Simulation summary

At3 In1 (space group C2/m, no. 12); r2SCAN+D3(BJ); energy of formation: -0.73 eV/atom
intermetallic HfNbMn4 (space group F-43m, no. 216); r²SCAN; energy of formation: -0.08 eV/atom
intermetallic YZrPd4Al2 (space group P-6m2, no. 187); r²SCAN; energy of formation: -0.90 eV/atom
intermetallic VNiAl (space group P4mm, no. 99); r²SCAN; energy of formation: -0.38 eV/atom
intermetallic Ga7Sn3 (space group C2/m, no. 12); BEEF-vdW; energy of formation: 0.04 eV/atom
EuVO4 (space group I41/amd); r²SCAN; energy of formation: -2.98 eV/atom
Mg1 S1 Se3 Te2 Zn5 (space group Pm, no. 6); SevenNet-l3i5+D3(BJ) (machine-learned potential); energy of formation: -0.68 eV/atom
intermetallic TbV4Fe8 (space group I4/mmm, no. 139); r²SCAN; energy of formation: -0.04 eV/atom
intermetallic BaFeZnGa2 (space group P4/mmm, no. 123); r²SCAN; energy of formation: -0.25 eV/atom
InTe2 (indium telluride) (space group P-3m1, no. 164); HSE06+D3(BJ); energy of formation: -0.21 eV/atom
intermetallic MoWRh2Co4 (space group Amm2, no. 38); vdW-DF-cx (remark: doubtful: it includes the strain energy of another functional's geometry); energy of formation: -0.13 eV/atom
O12 Rb2 Rh1 Te3 (space group R-3m, no. 166); r²SCAN; energy of formation: -1.26 eV/atom
Zr2Zn2Ag2InAl (space group P-4m2); LDA (remark: doubtful: it includes the strain energy of another functional's geometry); energy of formation: -0.16 eV/atom
intermetallic Mn2FeAl (space group Imm2, no. 44); r²SCAN; energy of formation: -0.16 eV/atom
Fe4ZnGaC2 (iron zinc gallium carbide) (space group P-6m2, no. 187); r²SCAN; energy of formation: 0.12 eV/atom
Cl3 Cu3 O3 Te1 (space group P-1, no. 2); r2SCAN+U; energy of formation: -0.90 eV/atom
intermetallic Zr2Ti2Zn (space group C2/c, no. 15); r²SCAN; energy of formation: -0.07 eV/atom
Pt8Ni (space group I4/mmm); HSE (remark: doubtful); energy of formation: -0.14 eV/atom
CsNO2 (space group C2); GAM; energy of formation: -0.88 eV/atom; vs experimental value: CsNO2 (Pm-3m): formation enthalpy = -85 kcal/mol (298 K)
La5Ag2Sb (lanthanum silver antimonide) (space group I4/mcm, no. 140); r²SCAN; energy of formation: -0.50 eV/atom
MnGeO4 (space group Pmmm); r²SCAN; energy of formation: -1.91 eV/atom
CdBeTe2 (space group I-42d); HSE06+D3; energy of formation: -0.44 eV/atom
S2 Sc4 Se1 Si1 (space group P2/m, no. 10); r²SCAN; energy of formation: -1.76 eV/atom
intermetallic SrCaZnAl (space group Amm2, no. 38); r²SCAN; energy of formation: -0.21 eV/atom
MgZrAs2 (space group P63mc); r²SCAN; energy of formation: -1.00 eV/atom
InAl2TiO6 (indium aluminum titanium oxide) (space group Pna21, no. 33); r2SCAN+U; energy of formation: -2.94 eV/atom
B1 C1 Lu1 Ni1 (space group P4/nmm, no. 129); r2SCAN+rVV10; energy of formation: -0.66 eV/atom
Li2NbVS4 (lithium niobium vanadium sulfide) (space group P-6m2, no. 187); r²SCAN; energy of formation: -1.42 eV/atom
As1 B1 (space group P63mc, no. 186); r²SCAN; energy of formation: -0.10 eV/atom
Sr4CaSe5 (space group I4/mmm); r2SCAN+rVV10; energy of formation: -2.36 eV/atom
Ti2CrFeIr2Al2 (space group P-4m2); r²SCAN; energy of formation: -0.74 eV/atom
YNbO4 (space group I41/amd); WC (remark: doubtful: it includes the strain energy of another functional's geometry); energy of formation: -3.28 eV/atom